{"compound": "SrGa2Bi", "space_group": "P21/m", "method": "r2SCAN+rVV10", "elastic stiffness constant C44 [GPa]": 17.3, "elastic stiffness constant C55 [GPa]": 14.2, "elastic stiffness constant C66 [GPa]": 25.1, "elastic stiffness constant C15 [GPa]": 3.3, "elastic stiffness constant C25 [GPa]": 7.4, "elastic stiffness constant C35 [GPa]": 10.1}
{"compound": "CoNi3", "space_group": "R-3m", "method": "PBEsol", "magnetization M [Bohr magnetons per atom]": 0.89, "measured": "CoNi3 (Fm-3m): saturation moment per atom = 0.9 μB (extrapolated to 0 K and infinite field, magnetic induction)"}
{"compound": "ScB12/SiGe(001) stack", "method": "r2SCAN", "specific interface energy γi [J/m2]": 1.40}
{"compound": "orthorhombic MgMoO6Te", "space_group": "P2_12_12", "system": "H_{i} center, growth conditions giving the lowest defect formation energy", "method": "r2SCAN+rVV10 with HSE06 band edges", "defect formation energy at the valence band maximum (q = +1) [eV]": -1.75, "defect formation energy at the valence band maximum (q = 0) [eV]": 1.03, "defect formation energy at the valence band maximum (q = -1) [eV]": 5.22}
{"compound": "rhombohedral GeMnO6Ti2", "space_group": "R3", "method": "r2SCAN+U", "average spin moment per Mn atom including induced moments [Bohr magnetons]": 5}
{"compound": "monoclinic Al3Ca3Zn", "space_group": "C2/m", "method": "r2SCAN", "K0 [GPa]": 43}
{"compound": "monoclinic GdCl3·6H2O", "space_group": "P2/c", "method": "r2SCAN+rVV10", "bandgap pressure coefficient αP [meV/GPa]": 128, "calculated ∂Eg/∂(ln V) [eV]": -3.37, "calculated change in the smallest direct energy gap per unit volumetric strain [eV]": -3.38, "volume scaling exponent of the magnetic moment": 0.00, "bulk modulus [GPa]": 26.4}
{"compound": "monoclinic ordered CdGeAs0.5P1.5", "space_group": "C2", "method": "r2SCAN", "ω_max [cm-1]": 385, "maximum ωLO(Γ) [cm-1]": 385, "arithmetic mean of the phonon frequencies [cm-1]": 205, "TD derived from the average phonon frequency [K]": 393, "widest phononic band gap [cm-1]": 27, "energy of zero-point lattice vibrations [meV atom⁻¹]": 38.1}
{"compound": "Pt2SnSe6", "space_group": "C2/m", "method": "r2SCAN+rVV10", "me* (16° from [101]) [m₀]": 0.36, "me* (8° from [10−1]) [m₀]": 0.54, "electron mass parallel to the b-axis [m₀]": 0.63}
{"compound": "Hg-1223 (Ba2Ca2Cu3HgO8)", "method": "r2SCAN", "magnetization M [Bohr magnetons per atom]": 0.00}
{"compound": "monoclinic LuO4Ta", "space_group": "P2/c", "system": "P_{O} center (4-fold site), 1 in every 16 substituted", "method": "HSE06", "calculated width of the largest electronic gap close to EF [eV]": 1.857, "calculated energy gap between occupied and unoccupied states [eV]": 1.783, "net spin magnetic moment per cell [Bohr magnetons]": 1, "largest atomic spin magnetic moment [Bohr magnetons]": 0.482}
{"compound": "R-3m LiRhO2(0001) on R3m MoS2(0001)", "method": "r2SCAN+rVV10", "ideal work of separation (W_sep) [J/m2]": 0.532, "shortest interatomic distance across the interface [Å]": 2.71, "interface dipole potential [eV]": -1.57}
{"compound": "orthorhombic LaO4Ta", "system": "under biaxial strain of +3% in the (100) plane", "method": "r2SCAN", "calculated lowest direct bandgap [eV]": 4.294}
{"compound": "CaHfSb", "space_group": "P4/nmm", "method": "r2SCAN+rVV10", "elastic stiffness constant C11 [GPa]": 120, "elastic stiffness constant C12 [GPa]": 68.6, "elastic stiffness constant C13 [GPa]": 31.9, "elastic stiffness constant C33 [GPa]": 122, "elastic stiffness constant C44 [GPa]": 38.4, "elastic stiffness constant C66 [GPa]": 63.7}
{"compound": "trigonal AgCl6MnTl", "space_group": "P312", "method": "r2SCAN+U+rVV10", "conduction-band effective mass [m₀]": 0.31}
{"compound": "hexagonal Co6NiP4", "space_group": "P-6m2", "method": "r2SCAN", "elastic stiffness constant C11 [GPa]": 379, "elastic stiffness constant C12 [GPa]": 174, "elastic stiffness constant C13 [GPa]": 169, "elastic stiffness constant C33 [GPa]": 317, "elastic stiffness constant C44 [GPa]": 96.7}
{"compound": "Mo0.75W0.25Te2 on MoTeSe", "method": "r2SCAN+rVV10 with HSE06 band edges", "remark": "this method failed a lab check: barrier for holes", "ΔEv (bottom layer relative to the top layer) [eV]": -0.694}
{"compound": "hexagonal CCsFO3Pb", "space_group": "P-6m2", "system": "mobile electrons", "method": "r2SCAN with spin–orbit coupling", "absolute Seebeck coefficient S(T = 900 K) at doping level N = 1e+18 cm⁻³ [μV/K]": -693, "absolute Seebeck coefficient S(T = 900 K) at doping level N = 1e+19 cm⁻³ [μV/K]": -495, "absolute Seebeck coefficient S(T = 900 K) at doping level N = 1e+20 cm⁻³ [μV/K]": -301, "absolute Seebeck coefficient S(T = 900 K) at doping level N = 1e+21 cm⁻³ [μV/K]": -134}
{"compound": "w-BN", "system": "positive charge carriers (holes)", "method": "r2SCAN with spin–orbit coupling", "absolute Seebeck coefficient S(T = 600 K) at doping level N = 1e+18 cm⁻³ [μV/K]": 636, "absolute Seebeck coefficient S(T = 600 K) at doping level N = 1e+19 cm⁻³ [μV/K]": 438, "absolute Seebeck coefficient S(T = 600 K) at doping level N = 1e+20 cm⁻³ [μV/K]": 244, "absolute Seebeck coefficient S(T = 600 K) at doping level N = 1e+21 cm⁻³ [μV/K]": 89}
{"compound": "ZnTe", "space_group": "F-43m", "system": "carriers: holes", "method": "HSE06 with spin-orbit coupling where it matters, averaged at 300 K", "HSE06 mean hole effective mass mh* [m₀]": 0.47, "measured": "hole mass = 0.6 m_e (zincblende)"}
{"compound": "orthorhombic AsCo2O5", "space_group": "Pnnm", "method": "r2SCAN+U", "formation enthalpy [eV atom⁻¹]": -1.31}
{"compound": "monoclinic Ag2CdGeS2Te2", "space_group": "C2", "method": "mTASK", "remark": "doubtful", "hole effective mass mh* harmonically averaged over directions [m₀]": 0.918}
{"compound": "Ga0.9375In0.0625As/Al0.625In0.375P on GaAs(001)", "method": "HSE06 with spin–orbit coupling", "ΔEc (second layer relative to the first layer) [eV]": 0.119, "ΔEv (first layer relative to the second layer) [eV]": 0.830, "calculated band gap Eg of the first layer [eV]": 1.191, "calculated band gap Eg of the second layer [eV]": 2.141}
{"compound": "trigonal O8SiSrV2", "space_group": "P-3", "method": "HSE06", "formation enthalpy [eV atom⁻¹]": -2.73}